Simulation summary

AlV15B16 (space group Pmm2, orthorhombic) was studied in r²SCAN, where its net moment equals 0.00 μB/formula unit.

Ti2Mo (space group I4/mmm) was studied in r²SCAN (remark: the magnetic order is undecided), where its net moment equals 0.9 μB/formula unit.

Within GGA-PBEsol, RuScK2O6 (space group Amm2, orthorhombic) (remark: doubtful: the run may have ended in a false, metastable or unconverged electronic or spin state; another spin order may be lower) is found to have a net moment of 0.67 μB/formula unit.

Within r²SCAN, half-Heusler TiRuSb (space group F-43m) is found to have a net moment of 0.86 μB/formula unit.

Within r2SCAN+rVV10, Bi4O5S (space group Pbcn, orthorhombic) is found to have a net moment of 0.00 μB/formula unit.

AgNaTe6 (space group Pm-3m, cubic) was studied in r2SCAN+rVV10, where its net moment equals 0.00 μB/formula unit.

Ti2Li2Te3 (space group P6_3/mmc, hexagonal) was studied in r²SCAN (remark: the magnetic order is undecided), where its net moment equals 0.00 μB/formula unit.

Ni5Pt4Fe2Mn (space group Pmm2, orthorhombic) was studied in r²SCAN (remark: another spin order may be lower), where its net moment equals 15.34 μB/formula unit.